Computed values

Ca2CoRh2Ir2B4 in Fmmm | r2SCAN meta-GGA | calculated Eg^SOC: 0.00 eV
MgGaN in P4/nmm, holes | r2SCAN with spin–orbit coupling (remark: The undoped crystal's own electrons and holes change the coefficient by 10 μV/K or more up to 10²¹ per cm³ at 300 K, up to 10²¹ at 600 K and up to 10²¹ at 900 K, and the second set's often at heavier doping and lower temperature too. Those values, of which some even have their sign reversed, hang on the overlap, and on giving electrons and holes the same relaxation time. r2SCAN can close a real gap) | Seebeck coefficient S at T = 900 K and doping concentration 1e+18 cm⁻³: -6 uV/K | Seebeck coefficient S at T = 900 K and doping concentration 1e+19 cm⁻³: -6 uV/K | Seebeck coefficient S at T = 900 K and doping concentration 1e+20 cm⁻³: -6 uV/K | Seebeck coefficient S at T = 900 K and doping concentration 1e+21 cm⁻³: -6 uV/K
olivine-type Mg2SiS4 in Pnma, substitutional F on the S site (F_S), direct coordinates 0.41 0.25 0.26, Wyckoff symbol 4c | r2SCAN with HSE06 band edges | emission bandwidth at room temperature for hole capture by a center of charge -1: 0.55 eV
YPO4·2H2O in C2/c | r2SCAN+rVV10 | hole effective mass at 15 degrees from the crystallographic c direction: 4.7 m_0 | mh* along b: 9.1 m_0 | hole effective mass at 15° from the normal to the bc plane: 17 m_0
B3N2As in P3m1, in the unit cell of B3N2P | MACE-MPA-0 (machine-learned potential) | lowest zone-center optical phonon frequency (negative if imaginary): 196.1 cm^-1
K3Cr2VTe6 in C2/m | r2SCAN+rVV10 | calculated energy band gap: 0.00 eV
CsNaThO3 in P2_1/m | r2SCAN shifted to the HSE06 gap | optical absorption edge at 1 μm⁻¹ (direct transitions only): 4.93 eV | calculated absorption onset relative to the band gap: 0.63 eV | optical absorption edge at 10 μm⁻¹ (direct transitions only): 5.37 eV | 589 nm absorption coefficient due to k-conserving transitions: 0.00 per μm | theoretical maximum power conversion efficiency of a 0.5 μm thick solar cell from direct absorption: 0.0 %
Y2Co3 in Immm | r2SCAN meta-GGA | density of states at the Fermi level: 0.53 per eV per atom